DFT results

- TaPtCu (Ama2), (001) surface: r2SCAN meta-GGA surface energy 2.46 J/m²